{"compound": "Mg4InSn5", "space_group": "P4/mmm", "method": "DFT (r2SCAN)", "elastic constant (C11) [GPa]": 68.7, "elastic constant (C12) [GPa]": 36.2, "elastic constant (C13) [GPa]": 41.8, "elastic constant (C33) [GPa]": 50.4, "elastic constant (C44) [GPa]": 9.0, "elastic constant (C66) [GPa]": 4.4}
{"compound": "C17H12Cl2N2O2Pb", "space_group": "P-1", "method": "r²SCAN+rVV10", "elastic constant (C11) [GPa]": 16.7, "elastic constant (C12) [GPa]": 10.0, "elastic constant (C13) [GPa]": 14.0, "elastic constant (C22) [GPa]": 20.0, "elastic constant (C23) [GPa]": 6.8, "elastic constant (C33) [GPa]": 25.3}